monoclinic Sc-Pd-Zn compound Sc2Pd2Zn3 (#12); r2SCAN meta-GGA; principal EFG component V_zz at the Sc site -1.94 ×10²¹ V/m²; asymmetry parameter of the electric field gradient at Sc 0.13; unsigned quadrupole coupling constant (QCC) of Sc 10.3 MHz; highest-frequency Sc NQR line 2.20 MHz; principal EFG component V_zz at the Pd site 10.1 ×10²¹ V/m²; asymmetry parameter of the electric field gradient at Pd 0.09
Sc2V4Si3C3 (C2/c); r2SCAN meta-GGA; principal EFG component V_zz at the Sc site -0.80 ×10²¹ V/m²; asymmetry parameter of the electric field gradient at Sc 0.44; unsigned quadrupole coupling constant (QCC) of Sc 4.26 MHz; highest-frequency Sc NQR line 0.895 MHz
monoclinic C9H17NO6 (#4); r²SCAN+rVV10; principal EFG component V_zz at the N site 2.56 ×10²¹ V/m²; asymmetry parameter of the electric field gradient at N 0.92; unsigned quadrupole coupling constant (QCC) of N 1.27 MHz; highest-frequency N NQR line 1.24 MHz
Rb2TlPuSe4 (P2/m); r²SCAN+rVV10; principal EFG component V_zz at the Tl site 9.43 ×10²¹ V/m²; asymmetry parameter of the electric field gradient at Tl 0.28
trigonal Pt2ZrO6 (platinum zirconium oxide) (#162); r2SCAN meta-GGA; principal EFG component V_zz at the Zr site -1.08 ×10²¹ V/m²; asymmetry parameter of the electric field gradient at Zr 0.00; unsigned quadrupole coupling constant (QCC) of Zr 4.58 MHz; highest-frequency Zr NQR line 1.38 MHz; principal EFG component V_zz at the O site -13.7 ×10²¹ V/m²; asymmetry parameter of the electric field gradient at O 0.30
triclinic Ni-Ru-Pt compound Ni3RuPt (#2); r2SCAN meta-GGA; principal EFG component V_zz at the Ru site 3.43 ×10²¹ V/m²; unsigned quadrupole coupling constant (QCC) of Ru 38.2 MHz; highest-frequency Ru NQR line 11.1 MHz
orthorhombic La-Cu-Ga compound LaCu5Ga7 (#44); r2SCAN meta-GGA; principal EFG component V_zz at the La site 2.65 ×10²¹ V/m²; asymmetry parameter of the electric field gradient at La 1; unsigned quadrupole coupling constant (QCC) of La 13.2 MHz; highest-frequency La NQR line 2.53 MHz
triclinic PdH2I8 (#2); r²SCAN+rVV10; principal EFG component V_zz at the H site 1.20 ×10²¹ V/m²; asymmetry parameter of the electric field gradient at H 0.03; unsigned quadrupole coupling constant (QCC) of H 0.083 MHz; highest-frequency H NQR line 0.063 MHz
rhombohedral Sr-Au-Zn-Al compound SrAu4ZnAl2 (#166); r2SCAN meta-GGA; principal EFG component V_zz at the Sr site -0.40 ×10²¹ V/m²; asymmetry parameter of the electric field gradient at Sr 0.00; unsigned quadrupole coupling constant (QCC) of Sr 2.94 MHz; highest-frequency Sr NQR line 0.490 MHz; principal EFG component V_zz at the Zn site 2.10 ×10²¹ V/m²; asymmetry parameter of the electric field gradient at Zn 0.00
Ca2Ir3PdSn4 (P-4m2); r2SCAN meta-GGA; principal EFG component V_zz at the Ca site 1.26 ×10²¹ V/m²; asymmetry parameter of the electric field gradient at Ca 0.36; unsigned quadrupole coupling constant (QCC) of Ca 1.24 MHz; highest-frequency Ca NQR line 0.262 MHz; principal EFG component V_zz at the Pd site 6.48 ×10²¹ V/m²; asymmetry parameter of the electric field gradient at Pd 0.00
cubic Cs2PtH6 (cesium platinum hydride) (#225); r2SCAN meta-GGA; principal EFG component V_zz at the Cs site 0.00 ×10²¹ V/m²; principal EFG component V_zz at the Pt site 0.00 ×10²¹ V/m²; principal EFG component V_zz at the H site 1.30 ×10²¹ V/m²; asymmetry parameter of the electric field gradient at H 0.00; unsigned quadrupole coupling constant (QCC) of H 0.090 MHz; highest-frequency H NQR line 0.067 MHz
tetragonal BiCoO3 (P4mm); r²SCAN+U; principal EFG component V_zz at the Bi site -33.0 ×10²¹ V/m²; asymmetry parameter of the electric field gradient at Bi 0.00; unsigned quadrupole coupling constant (QCC) of Bi 336 MHz; highest-frequency Bi NQR line 56.1 MHz; principal EFG component V_zz at the Co site 14.6 ×10²¹ V/m²; asymmetry parameter of the electric field gradient at Co 0.00
orthorhombic Fr2CuSb (francium copper antimonide) (#63); r²SCAN+rVV10; principal EFG component V_zz at the Fr site -9.67 ×10²¹ V/m²; asymmetry parameter of the electric field gradient at Fr 0.13; principal EFG component V_zz at the Cu site -9.04 ×10²¹ V/m²; asymmetry parameter of the electric field gradient at Cu 0.22; unsigned quadrupole coupling constant (QCC) of Cu 48.1 MHz; highest-frequency Cu NQR line 24.2 MHz
monoclinic Ba-Ca-Ni compound BaCaNi (#11); r²SCAN+rVV10; principal EFG component V_zz at the Ba site -8.62 ×10²¹ V/m²; asymmetry parameter of the electric field gradient at Ba 0.43; unsigned quadrupole coupling constant (QCC) of Ba 49.2 MHz; highest-frequency Ba NQR line 25.4 MHz; principal EFG component V_zz at the Ca site 2.25 ×10²¹ V/m²; asymmetry parameter of the electric field gradient at Ca 0.97
tetragonal Ti-Ga-Al compound TiGaAl (#141); r2SCAN meta-GGA; principal EFG component V_zz at the Ti site 1.58 ×10²¹ V/m²; asymmetry parameter of the electric field gradient at Ti 0.97; unsigned quadrupole coupling constant (QCC) of Ti 9.42 MHz; highest-frequency Ti NQR line 1.81 MHz; principal EFG component V_zz at the Ga site -5.67 ×10²¹ V/m²; asymmetry parameter of the electric field gradient at Ga 0.98
MgHfPd2Bi2 (I-42d); r2SCAN meta-GGA; principal EFG component V_zz at the Mg site 0.12 ×10²¹ V/m²; asymmetry parameter of the electric field gradient at Mg 0.00; unsigned quadrupole coupling constant (QCC) of Mg 0.576 MHz; highest-frequency Mg NQR line 0.173 MHz; asymmetry parameter of the electric field gradient at Hf 0.00